formula  symmetry  method  remark  mixing energy relative to LaPdGe2 and LaPdSi2 in the Cmcm structure [meV per atom]
La2Pd2SiGe3  Amm2  r2SCAN+SOC  doubtful: it includes the strain energy of another functional's geometry  14.33